| compound | symmetry | method | remark | result |
|---|---|---|---|---|
| OsHfSi | Pnma | DFT-r2SCAN | - | unit cell volume (Z = 4) 190.1 Å³ |
| Rh4MnHf5 | P4/mmm | DFT-PBEsol | - | unit cell volume (Z = 1) 165.0 Å³; volume per atom 16.50 Å³ |
| Hf3Ge2 | P4/mbm | DFT-PBE | - | unit cell volume 190.5 Å³; number of formula units Z 2 |
| Hf2CaN3 | P63/mmc | DFT-PBEsol | - | unit cell volume 146.9 Å³; number of atoms in the cell 12 |
| GaLuPAs | Pmm2 | PET-OMat-S (machine-learned potential) | - | unit cell volume (Z = 1) 106.3 Å³ |
| V3Mo | P4/mmm | SevenNet-l3i5 (machine-learned potential) | - | unit cell volume 56.47 Å³; number of atoms in the cell 4 |
| Ir2PdRuGe4 | Pm | SevenNet-0 (machine-learned potential) | doubtful: it relaxed to a cell whose proportions differ from the given one's by over 8% | unit cell volume (8 atoms) 128.6 Å³; volume per atom 16.08 Å³ |
| C3H4O2N2 | C2/c | r2SCAN+rVV10 | - | unit cell volume (88 atoms) 741.8 Å³; volume per atom 8.430 Å³ |
| LiScTe2O6 | R3 | r2SCAN+D4 | - | unit cell volume (hexagonal axes, 30 atoms) 452.7 Å³; volume per atom 15.09 Å³ |
| NaAg3Ge4Si3S12 | R3c | r2SCAN+rVV10 | - | unit cell volume (hexagonal axes, 138 atoms) 3076 Å³ |
| MnBiTlF6 | P-31c | r2SCAN+U | - | unit cell volume (Z = 2) 348.3 Å³ |
| LaVGe3 | P63/mmc | DFT-r2SCAN | - | unit cell volume (Z = 2) 197.3 Å³; volume per atom 19.73 Å³ |